| Formula | Theory | Remark | Result |
|---|---|---|---|
| hexagonal tungsten mononitride (10-10)/monoclinic arsenic telluride (100) | r²SCAN+rVV10 | this method failed a lab check: work of separation | ideal work of separation (W_sep) 0.27 J/m2 |
| trigonal magnesium bromide (0001)/trigonal tellurium(10-10) | r²SCAN+rVV10 | - | ideal work of separation (W_sep) 0.164 J/m2; shortest distance across the interface 3.63 Å; dipole potential step across the interface -0.0839 eV |
| tetragonal InPS4(100)/cubic zirconia(111) | r²SCAN+rVV10 | - | ideal work of separation (W_sep) 0.33 J/m2; shortest distance across the interface 2.03 Å; dipole potential step across the interface 0.88 eV |
| cubic LaZn(111)/hexagonal nickel nitride (0001) | r²SCAN+rVV10 | - | ideal work of separation (W_sep) 3.44 J/m2; shortest distance across the interface 2.10 Å; contact potential difference (CPD) -3.13 eV |
| tetragonal InGaP2(112) [zincblende (110)]/hexagonal tungsten disulfide (0001) | r²SCAN+rVV10 | - | ideal work of separation (W_sep) 0.26 J/m2; shortest distance across the interface 3.30 Å; dipole potential step across the interface 0.03 eV |
| Pnma SrRuO3(100) on F-43m BeTe(110) | r²SCAN+rVV10 | this method failed a lab check: work of separation | ideal work of separation (W_sep) 1.83 J/m2 |
| cubic TiIr3(100)/orthorhombic antimony trisulfide (100) | r²SCAN+rVV10 | this method failed a lab check: work of separation | ideal work of separation (W_sep) 2.51 J/m2 |
| rhombohedral antimony telluride (0001)/hexagonal copper(I) iodide (0001)A | r²SCAN+rVV10 | - | ideal work of separation (W_sep) 0.44 J/m2; shortest distance across the interface 2.56 Å; dipole potential step across the interface -0.81 eV |
| tetragonal magnesium hydride (100)/cubic calcium fluoride (110) | r²SCAN+rVV10 | - | ideal work of separation (W_sep) 0.58 J/m2; shortest distance across the interface 1.98 Å; dipole potential step across the interface 2.45 eV |
| tetragonal hafnium oxide (100)/hexagonal aluminum nitride (11-20) | r²SCAN+rVV10 | - | ideal work of separation (W_sep) 2.14 J/m2; shortest distance across the interface 1.79 Å; dipole potential step across the interface -1.62 eV |
| monoclinic CuAl(001)/NaCl-type holmium monosulfide (100) | r²SCAN+rVV10 | - | ideal work of separation (W_sep) 1.75 J/m2; shortest distance across the interface 2.43 Å; contact potential difference (CPD) 2.17 eV |
| TaN-terminated ditantalum nitride (−12−11) covered by sodium(110) | r²SCAN+rVV10 | - | separation work 1.12 J/m2; effective work of adhesion min(W_sep, 2γ_metal) 0.526 J/m2; contact angle (CA) 0 deg; separation between the metal and substrate slabs 2.62 Å |
| Fddd TiGe2(111) on R-3m TlBiS2(10-14) | r²SCAN+rVV10 | this method failed a lab check: work of separation | ideal work of separation (W_sep) 0.68 J/m2 |
| trigonal strontium metaantimonate (11-20)/zircon-type tantalum borate (110) | r²SCAN+rVV10 | - | ideal work of separation (W_sep) 1.64 J/m2; shortest distance across the interface 1.94 Å; dipole potential step across the interface -1.46 eV |
| cubic tin telluride (110)/orthorhombic molybdenum trioxide (100) | r²SCAN+rVV10 | - | ideal work of separation (W_sep) 0.34 J/m2; shortest distance across the interface 2.39 Å; dipole potential step across the interface -1.85 eV |
| rhombohedral aluminum fluoride (10-14)/cubic aluminum arsenide (110) | r²SCAN+rVV10 | - | ideal work of separation (W_sep) 0.903 J/m2; shortest distance across the interface 1.80 Å; dipole potential step across the interface 1.63 eV |
| orthorhombic barium metaplumbate (001)/tetragonal InGaAs2(100) [zincblende (110)] | r²SCAN+rVV10 | - | ideal work of separation (W_sep) 1.92 J/m2; shortest distance across the interface 1.82 Å; dipole potential step across the interface 0.67 eV |
| SnO2-terminated barium stannate (001) covered by nickel(111) | r²SCAN+rVV10 | this method failed a lab check: a work of adhesion's change between two substrates | separation work 1.92 J/m2; effective work of adhesion min(W_sep, 2γ_metal) 1.92 J/m2; contact angle (CA) 103 deg |
| barium oxide (001) covered by lead(001) | r²SCAN+rVV10 | this method failed a lab check: a work of adhesion's change between two substrates | separation work 0.540 J/m2; effective work of adhesion min(W_sep, 2γ_metal) 0.537 J/m2; contact angle (CA) 81.3 deg |
| Pnma MoO3(100) on Fm-3m CaF2(111), fit 2 | r²SCAN+rVV10 | - | ideal work of separation (W_sep) 0.160 J/m2; shortest distance across the interface 2.61 Å; dipole potential step across the interface -0.204 eV |
| R-3m Bi2Se3(0001) on P63/mmc K3As(0001) | r²SCAN+rVV10 | - | ideal work of separation (W_sep) 0.692 J/m2; shortest distance across the interface 3.21 Å |
| monoclinic CuNbO3(110)/tetragonal tin dioxide (110) | r²SCAN+rVV10 | - | ideal work of separation (W_sep) 1.77 J/m2; shortest distance across the interface 2.07 Å |
| Fm-3m PrH2(110) on Fm-3m TiC(100) | r²SCAN+rVV10 | - | ideal work of separation (W_sep) 1.32 J/m2; shortest distance across the interface 2.65 Å; contact potential difference (CPD) -2.77 eV |
| AgMg(110) on RuSi(110) (caesium chloride structure) | r²SCAN+rVV10 | - | separation work 2.48 J/m2; effective work of adhesion min(W_sep, 2γ_metal) 2.18 J/m2; contact angle (CA) 0 deg; separation between the metal and substrate slabs 2.35 Å |
| monoclinic zirconium tritelluride (001)/rhombohedral alumina(0001) | r²SCAN+rVV10 | this method failed a lab check: work of separation | ideal work of separation (W_sep) 0.463 J/m2 |
| rhombohedral CuRhO2(01-12)/rock-salt magnesium oxide (100) | r²SCAN+rVV10 | - | ideal work of separation (W_sep) 1.93 J/m2; shortest distance across the interface 1.97 Å; dipole potential step across the interface 1.48 eV |
| P-6m2 GaSe(0001) on P42/mnm SnO2(100) | r²SCAN+rVV10 | - | ideal work of separation (W_sep) 0.32 J/m2; shortest distance across the interface 3.09 Å; dipole potential step across the interface -0.82 eV |
| hexagonal beryllium oxide (10-10)/cubic iron monosilicide (100) | r²SCAN+rVV10 | - | ideal work of separation (W_sep) 1.40 J/m2; shortest distance across the interface 2.00 Å; dipole potential step across the interface -0.551 eV |
| fcc gold(111)/hexagonal titanium monoselenide (10-10) | r²SCAN+rVV10 | - | ideal work of separation (W_sep) 1.20 J/m2; shortest distance across the interface 2.59 Å; contact potential difference (CPD) 1.43 eV |
| Pm-3m RbGeI3(100) on I-42d CuInS2(110) | r²SCAN+rVV10 | - | ideal work of separation (W_sep) 0.388 J/m2; shortest distance across the interface 2.44 Å; dipole potential step across the interface 0.439 eV |
| trigonal praseodymium(III) oxide (01-11)/tetragonal cadmium diarsenide (100) | r²SCAN+rVV10 | - | ideal work of separation (W_sep) 0.65 J/m2; shortest distance across the interface 2.19 Å; dipole potential step across the interface -1.49 eV |
| Ca(001) on ZrO2(−111) (baddeleyite structure) | r²SCAN+rVV10 | this method failed its lab check | separation work 1.30 J/m2; effective work of adhesion min(W_sep, 2γ_metal) 1.10 J/m2; contact angle (CA) 0 deg |